First-principles data

Formula, Space group, Functional, Result
monoclinic C4H12Br4Se2Te, P21/c, r2SCAN+rVV10, NN C–H separation 1.09 angstrom; NN C–Se separation 1.95 angstrom; NN Te–Br separation 2.69 angstrom
orthorhombic Cs2CoMnS4, Fddd, r2SCAN+rVV10, NN Co–S separation 2.20 angstrom; NN Mn–S separation 2.23 angstrom; NN Cs–S separation 3.51 angstrom
orthorhombic VO2, Pnma, r2SCAN+U, NN V–O separation 1.77 angstrom
C14H16ClNO2, P21, r2SCAN+rVV10, NN C–H separation 1.08 angstrom; NN C–O separation 1.22 angstrom; NN C–N separation 1.37 angstrom; shortest C–C bond length 1.39 angstrom; NN C–Cl separation 1.74 angstrom
tetragonal AcBeGaO4, I-4, r2SCAN, NN Be–O separation 1.64 angstrom; NN Ga–O separation 1.84 angstrom; NN Ac–O separation 2.49 angstrom
tetragonal PdAuAl4, P4/mmm, r2SCAN, NN Pd–Al separation 2.55 angstrom; NN Au–Al separation 2.61 angstrom
tetragonal Sr5Pd2Ag, I4/mcm, r2SCAN, shortest Pd–Pd bond length 2.84 angstrom; NN Sr–Pd separation 3.22 angstrom; NN Sr–Ag separation 3.54 angstrom
tetragonal Ca2NiPdN, P4/mmm, r2SCAN, NN Ni–N separation 1.76 angstrom; NN Ca–N separation 2.49 angstrom; NN Ca–Pd separation 3.05 angstrom
monoclinic NiPdGe2, P21/m, r2SCAN, NN Ni–Ge separation 2.33 angstrom; NN Pd–Ge separation 2.50 angstrom
monoclinic PbFeP2O7, P21/c, r2SCAN+U, NN P–O separation 1.52 angstrom; NN Fe–O separation 2.01 angstrom; NN Pb–O separation 2.45 angstrom
tetragonal Tl2CdSiTe4, I-42m, r2SCAN+rVV10, NN Si–Te separation 2.55 angstrom; NN Cd–Te separation 2.85 angstrom; NN Tl–Te separation 3.49 angstrom
tetragonal ordered Ba0.75Sr0.25, P4/mmm, r2SCAN, NN Ba–Sr separation 4.33 angstrom; shortest Ba–Ba bond length 4.44 angstrom
monoclinic CuPd2F6, C2/c, r2SCAN+U+rVV10, NN Cu–F separation 1.90 angstrom; NN Pd–F separation 1.98 angstrom
orthorhombic Ca3Au4Zn4, Immm, r2SCAN, NN Au–Zn separation 2.62 angstrom; NN Ca–Au separation 3.08 angstrom
orthorhombic TmCoSi2, Cmcm, r2SCAN, NN Co–Si separation 2.19 angstrom; NN Tm–Si separation 2.98 angstrom
monoclinic Ba4TeI4, C2/m, r2SCAN+rVV10, NN Ba–Te separation 3.36 angstrom; NN Ba–I separation 3.48 angstrom